{"compound": "Fe6Ge2Si", "space_group": "P-62m", "method": "PBEsol+DMFT at 600 K with a fixed double counting", "magnetic ions' share of the states at the poorer edge of the gap by DMFT, taken as 0 if there is no gap or a wide band sets it [%]": 0.00, "mean lasting moment of the Fe atoms by DMFT [μB]": 1.52}
{"compound": "Fe17Ni12 intermetallic", "space_group": "I-43m, no. 217", "method": "PBEsol+DMFT at 600 K with a fixed double counting", "magnetic ions' share of the states at the poorer edge of the gap by DMFT, taken as 0 if there is no gap or a wide band sets it [%]": 0.00}
{"compound": "CaFeIrSi2", "space_group": "I-4m2", "system": "double counting: fixed, bands: r2scan, kelvin: 600", "method": "r2SCAN+DMFT at 600 K with a fixed double counting", "magnetic ions' share of the states at the poorer edge of the gap by DMFT, taken as 0 if there is no gap or a wide band sets it [%]": 0.00}
{"compound": "Fe2CoGa", "space_group": "F-43m", "method": "PBEsol+DMFT at 600 K with a fixed double counting", "magnetic ions' share of the states at the poorer edge of the gap by DMFT, taken as 0 if there is no gap or a wide band sets it [%]": 0.00}
{"compound": "Co2PdZn2 intermetallic", "space_group": "P41212, no. 92", "method": "r2SCAN+DMFT at 600 K with a fixed double counting", "magnetic ions' share of the states at the poorer edge of the gap by DMFT, taken as 0 if there is no gap or a wide band sets it [%]": 0.00}
{"compound": "CaCu3Ge4O12", "space_group": "Im-3, no. 204", "method": "PBEsol+DMFT at 600 K", "magnetic ions' share of the states at the poorer edge of the gap by DMFT, taken as 0 if there is no gap or a wide band sets it [%]": 39}
{"compound": "Mn2BiSb (manganese bismuth antimonide)", "space_group": "Pnma, no. 62", "system": "double counting: fixed, kelvin: 600", "method": "r2SCAN+DMFT at 600 K with a fixed double counting", "magnetic ions' share of the states at the poorer edge of the gap by DMFT, taken as 0 if there is no gap or a wide band sets it [%]": 0.00}
{"compound": "HfMn4P2 (hafnium manganese phosphide)", "space_group": "P42/mnm, no. 136", "system": "double counting: fixed, bands: r2scan, kelvin: 600", "method": "r2SCAN+DMFT at 600 K with a fixed double counting", "magnetic ions' share of the states at the poorer edge of the gap by DMFT, taken as 0 if there is no gap or a wide band sets it [%]": 0.00}
{"compound": "Fe2Ga3 intermetallic", "space_group": "P-3m1, no. 164", "system": "double counting: fixed, kelvin: 600", "method": "r2SCAN+DMFT at 600 K with a fixed double counting", "magnetic ions' share of the states at the poorer edge of the gap by DMFT, taken as 0 if there is no gap or a wide band sets it [%]": 0.00}
{"compound": "W2Co3Si (tungsten cobalt silicide)", "space_group": "P63/mmc, no. 194", "system": "double counting: fixed, bands: pbesol, kelvin: 600", "method": "PBEsol+DMFT at 600 K with a fixed double counting", "magnetic ions' share of the states at the poorer edge of the gap by DMFT, taken as 0 if there is no gap or a wide band sets it [%]": 0.00}
{"compound": "HfCoSi (hafnium cobalt silicide)", "space_group": "Pnma, no. 62", "method": "PBEsol+DMFT at 600 K with a fixed double counting", "magnetic ions' share of the states at the poorer edge of the gap by DMFT, taken as 0 if there is no gap or a wide band sets it [%]": 0.00, "mean lasting moment of the Co atoms by DMFT [μB]": 0.20}
{"compound": "Hf2Ti3Co8In3", "space_group": "Pm-3m", "system": "double counting: fixed, bands: r2scan, kelvin: 600", "method": "r2SCAN+DMFT at 600 K with a fixed double counting", "magnetic ions' share of the states at the poorer edge of the gap by DMFT, taken as 0 if there is no gap or a wide band sets it [%]": 0.00}
{"compound": "Co2Pd2GaAs (cobalt palladium gallium arsenide)", "space_group": "Amm2, no. 38", "system": "double counting: fixed, bands: pbesol, kelvin: 600", "method": "PBEsol+DMFT at 600 K with a fixed double counting", "magnetic ions' share of the states at the poorer edge of the gap by DMFT, taken as 0 if there is no gap or a wide band sets it [%]": 0.00}
{"compound": "Fe4AlSi3", "space_group": "R3", "system": "double counting: fixed, bands: r2scan, kelvin: 600", "method": "r2SCAN+DMFT at 600 K with a fixed double counting", "magnetic ions' share of the states at the poorer edge of the gap by DMFT, taken as 0 if there is no gap or a wide band sets it [%]": 0.00}
{"compound": "Cr6Ge5SiTi3Zr3", "space_group": "P-62m, no. 189", "system": "double counting: fixed, bands: pbesol, kelvin: 600", "method": "PBEsol+DMFT at 600 K with a fixed double counting", "magnetic ions' share of the states at the poorer edge of the gap by DMFT, taken as 0 if there is no gap or a wide band sets it [%]": 0.00}
{"compound": "NaLaV2O6", "space_group": "Fm-3m", "system": "double counting: following, bands: r2scan, kelvin: 600", "method": "r2SCAN+DMFT at 600 K", "magnetic ions' share of the states at the poorer edge of the gap by DMFT, taken as 0 if there is no gap or a wide band sets it [%]": 0.00}